DFT results

Within r²SCAN, PmNi₃Ge₂ (No. 191) is found to have a unit-cell volume (6 atoms) of 91.02 Å³. Within GGA-PBEsol, Te₅Se (No. 5) is found to have a unit-cell volume of 368.1 Å³, a number of atoms in the cell of 12 and a volume per atom of 30.67 Å³. KGaSnSe₄ (No. 23) was studied in vdW-DF3-opt2, where its unit-cell volume equals 424.1 Å³ and its number of formula units Z equals 2. Within r2SCAN+SOC, LuZnGa5 (P4/mmm) is found to have a unit-cell volume of 127.8 Å³ and a number of atoms in the cell of 7. Within optB88-vdW, ordered Hf₀.₂Ti₀.₈Se₂ (No. 164) is found to have a unit-cell volume (15 atoms) of 345.8 Å³. Within PET-MAD-S 1.6 (machine-learned potential), AlNb₂Mo₃ (No. 10) is found to have a unit-cell volume of 97.44 Å³ and a number of formula units Z of 1. MgCdIn₄O₈ (No. 216) was studied in r2SCAN+rVV10, where its unit-cell volume (56 atoms) equals 742.3 Å³ and its volume per atom equals 13.26 Å³. Within r²SCAN, Ti₆WIn (No. 166) is found to have a unit-cell volume (hexagonal axes, Z = 3) of 424.1 Å³ and a volume per atom of 17.67 Å³. Within rigid-ion Morse (force field), Ca3Al2O6 (I4/mmm) is found to have a unit-cell volume (Z = 2) of 252.4 Å³. CuC₂N₃ (No. 63) was studied in PBEsol+D3, where its unit-cell volume equals 292.7 Å³, its number of formula units Z equals 4 and its volume per atom equals 12.20 Å³. Within r2SCAN+D3(BJ), K₂Na₂GeO₄ (No. 12) is found to have a unit-cell volume (18 atoms) of 254.9 Å³. In₂Ga₅AlN₈ (No. 156) was studied in PET-MAD-S 1.6 (machine-learned potential), where its unit-cell volume equals 196.2 Å³ and its number of formula units Z equals 1. TiGeMoO₆ (No. 102) was studied in r2SCAN+U, where its unit-cell volume (Z = 2) equals 187.7 Å³ and its volume per atom equals 10.43 Å³. HfZr₂AlN (No. 63) was studied in r2SCAN+D3(BJ)-ATM, where its unit-cell volume (Z = 4) equals 341.4 Å³ and its volume per atom equals 17.07 Å³. Within r2SCAN+SOC, HfPt₃Zr₄N₂ (No. 69) is found to have a unit-cell volume (40 atoms) of 672.1 Å³. Within GGA-PBE, HfCo₃B₂ (No. 166) is found to have a unit-cell volume (hexagonal axes) of 548.1 Å³ and a number of formula units Z of 9. Within PET-OMat-S (machine-learned potential), AlMoCo4 (F-43m) is found to have a unit-cell volume (Z = 4) of 282.9 Å³. Within GGA-PBEsol, Cd₃N₂ (No. 164) is found to have a unit-cell volume (Z = 1) of 73.81 Å³ and a volume per atom of 14.76 Å³. YOBr (No. 166) was studied in DFT-LDA, where its unit-cell volume (hexagonal axes, Z = 6) equals 353.9 Å³. MgFe₂AsN (No. 63) was studied in r²SCAN, where its unit-cell volume equals 264.2 Å³ and its number of atoms in the cell equals 20. Ca₅Ir₉Sn₂B₂ (No. 187) was studied in r²SCAN, where its unit-cell volume equals 309.4 Å³, its number of formula units Z equals 1 and its volume per atom equals 17.19 Å³. Within PET-MAD-S 1.6+D3(BJ) (machine-learned potential), α-V₂O₅ is found to have a unit-cell volume of 175.5 Å³, a number of atoms in the cell of 14 and a volume per atom of 12.54 Å³. Zr₂ZnAl (No. 139) was studied in GGA-PBEsol, where its unit-cell volume equals 146.1 Å³ and its number of atoms in the cell equals 8. YPdTe (No. 216) was studied in r2SCAN+rVV10, where its unit-cell volume (Z = 4) equals 288.0 Å³. Within GGA-PBEsol, La₂Ta₃NbIr₄ (No. 21) is found to have a unit-cell volume of 415.3 Å³ and a number of atoms in the cell of 20. MnCo₇ (No. 123) was studied in GGA-PBE, where its unit-cell volume equals 90.33 Å³ and its number of atoms in the cell equals 8. Zn₂SSe (No. 8) was studied in PET-OMAD-S (machine-learned potential), where its unit-cell volume equals 332.1 Å³ and its number of formula units Z equals 4. SnGe3Si8 (P3m1) was studied in PET-OMAD-S (machine-learned potential), where its unit-cell volume equals 260.1 Å³ and its number of atoms in the cell equals 12. Within GGA-PBEsol, Al2B3P5 (Imm2) is found to have a unit-cell volume of 292.4 Å³ and a number of atoms in the cell of 20. Within r²SCAN, ScMg₃Au₂ (No. 26) is found to have a unit-cell volume of 237.4 Å³, a number of atoms in the cell of 12 and a volume per atom of 19.78 Å³. D024 ZrPd₃ (No. 194) was studied in HSE, where its unit-cell volume (Z = 4) equals 254.6 Å³. Cs2ZnCl4F (P4/mmm) was studied in r²SCAN, where its unit-cell volume (Z = 1) equals 250.3 Å³ and its volume per atom equals 31.29 Å³.